Calculated properties

Within PBEsol, Au$_5$InF$_8$ (I$\bar{4}$) (in the Ag$_5$InF$_8$ lattice) is found to have a lowest ω$_{opt}$(Γ) (< 0 if imaginary) of 22.93 cm^-1.

Within r²SCAN, Cu$_2$InAlS$_4$(101) (I$\bar{4}$) (top layer S, then Al, from the bulk band edges) is found to have a surface ionisation energy of 5.54 eV.

double perovskite Sr$_2$AlSbO$_6$ was studied in HSE06, where its calculated lowest direct bandgap equals 4.23 eV.

HfAgCu$_4$ (F$\bar{4}$3m) was studied in PBEsol (remark: without LO-TO splitting), where its highest Γ-point phonon frequency equals 343 cm^-1.

Within r²SCAN, Ho2Mo2C3 (C2/m) is found to have a Drude plasma energy ħΩ_p of 2.93 eV, a root-mean-square Fermi velocity of 4.87 ×10⁵ m/s, a ρ$_0$ × λ of 29.8 ×10⁻¹⁶ Ω m², a minimum plasma frequency of 2.32 eV, a largest principal plasma frequency of 3.38 eV and an electrical resistivity times electron mean free path (ρ·λ) for transport along the best axis of 23.2 ×10⁻¹⁶ Ω m².

Within r²SCAN, FrKN4 (I41/amd) is found to have a mean Bader effective charge Q$_B$ of Fr of 0.79 e, a mean Bader effective charge Q$_B$ of K of 0.84 e and a mean Bader effective charge Q$_B$ of N of -0.41 e.

ZnTe (Pnma) was studied in PBEsol (remark: doubtful: the cell may not be fully relaxed), where its density ρ equals 4.979 g/cm³, its nearest-neighbor distance averaged over all atoms equals 2.596 Å, its lattice parameter a equals 7.919 Å, its b-axis lattice constant equals 4.370 Å, its unit cell dimension c equals 7.439 Å and its avg. NN distance at the Zn site (4 neighbors) equals 2.642 Å. Measurements on ZnTe (F-43m) find a density of 5.65 g/cm³.

HfTi$_2$Ni$_3$PdAs$_4$ (Pm) was studied in r²SCAN, where its ρ × λ (worst axis) equals 232 ×10⁻¹⁶ Ω m².

Within r²SCAN, Sc$_3$IrIn$_3$Sn$_2$ (P$\bar{6}$2m) is found to have an Im ε$_{inter}$ at ħω = 0.5 eV of 10, an Im ε$_{inter}$ at ħω = 0.75 eV of 8.7, an Im ε$_{inter}$ at ħω = 1 eV of 15, an Im ε$_{inter}$ at ħω = 1.25 eV of 19, an Im ε$_{inter}$ at ħω = 1.5 eV of 23 and an Im ε$_{inter}$ at ħω = 2 eV of 18.

Within r²SCAN+rVV10 shifted to the HSE06 gap, PtAl$_2$Br$_8$ (C2/m) is found to have a static refractive index n(0) of 1.88, a high-frequency dielectric constant ε$_∞$ of 3.54, a refractive index at 589 nm of 1.93, a birefringence Δn at long wavelengths of 0.194, a birefringence Δn at 589 nm of 0.230 and an Abbe number V$_d$ of 23.

The (110) surface of Ga2GeS (I-42d) was studied in the study of adsorption in HSE06 (starting from r²SCAN's structures), where its adsorption energy E$_{ads}$ of CO calculated with the HSE06 hybrid functional equals -0.20 eV.

O$_{i}$ in KAgO (I4/mmm) (under the most favorable growth conditions for the defect) was studied in r²SCAN with HSE06 band edges, where its energy of formation for net charge 0 with the electron chemical potential at the VBM equals 1.98 eV, its energy of formation for net charge -1 with the electron chemical potential at the VBM equals 3.15 eV and its energy of formation for net charge -2 with the electron chemical potential at the VBM equals 6.14 eV.

Within r²SCAN, orthorhombic Ni6ZnB2 (Immm) is found to have a lightness (L*) of 82, a CIE a* of -2, a colour coordinate b* of 4 and a chroma C* of 4.

Within r²SCAN, VFe$_4$AlSi$_2$ (R$\bar{3}$m) is found to have a Fröhlich coupling constant α for electrons of 0.461, an e⁻ polaron binding energy of 25 meV, a Fröhlich α (holes) of 0.206, a polaron binding energy E$_p$ (holes) of 11 meV, a hole-polaron mass m$_{pol}$ of 0.68 m0 and a mean polar LO phonon energy of 54 meV.

Within r²SCAN, Cs$_2$NaC$_6$N$_9$ (P6$_3$/m) is found to have a largest phonon frequency in the Brillouin zone of 2314 cm^-1, a zone-center wavenumber ν$_{LO}$ of the highest longitudinal mode of 2314 cm^-1, a centroid of the phonon DOS of 572 cm^-1, a first-moment Debye temperature of 1098 K, a largest phonon band gap of 794 cm^-1 and a zero-point vibrational energy (ZPVE) of 106.5 meV per atom.

Within HSE06, Hg$_2$ZnSe$_3$ (P3m1) is found to have a calculated band-gap energy of 0.36 eV.

Within r²SCAN, MgZr$_2$Rh$_5$B$_2$ (P4/mbm) is found to have a magnitude of e²qQ/h at the Zr site of 13.9 MHz, a highest-frequency Zr NQR line of 3.83 MHz, a V$_{zz}$ at the B nucleus of -0.31 ×10²¹ V/m², a η$_Q$(B) of 0.81, a magnitude of e²qQ/h at the B site of 0.301 MHz and a highest-frequency B NQR line of 0.166 MHz.

BaAgZn$_2$ (Fm$\bar{3}$m) (in the BaMgZn$_2$ lattice) was studied in HSE06, where its calculated band-gap energy equals 0.00 eV.

a-Ge$_{23.3}$Zr$_{10}$O$_{66.7}$ was studied in r²SCAN with HSE06's shift (remark: a learned potential made the glass), where its calculated E$_{Tauc}$ equals 5.018 eV and its refractive index at 633 nm equals 1.817.

Within r²SCAN, the (10-11) surface of Bi2Nb3S6 (P63/mcm) (ending in S (out of BiS2) over Nb, half a plane of S, BiS (out of BiS2) and Nb) is found to have an outward shift δz of outer S atoms with respect to mid-slab of 0.06 Å.

Within r²SCAN+rVV10 with HSE06 band edges, Li on Zn's site in CdZnSe2 (R3m) (in the growth that favours it most) is found to have an energy of formation for net charge +1 with the electron chemical potential at the VBM of 1.48 eV, an energy of formation for net charge 0 with the electron chemical potential at the VBM of 0.82 eV and an energy of formation for net charge -1 with the electron chemical potential at the VBM of 0.91 eV.

Rb$_2$CaCdP$_2$ (Ibam) was studied in r²SCAN+rVV10, where its V/N equals 29.5 Å³ per atom.

Ba$_2$AuAgAs$_2$ (Amm2) was studied in HSE06, where its calculated band-gap energy equals 0.00 eV.

Within r²SCAN, V$_6$Mo$_5$Pt (Immm) is found to have a mean Bader basin volume V$_{Bader}$ of V of 10.4 Å³, a mean Bader basin volume V$_{Bader}$ of Mo of 17.4 Å³ and a mean Bader basin volume V$_{Bader}$ of Pt of 21.4 Å³.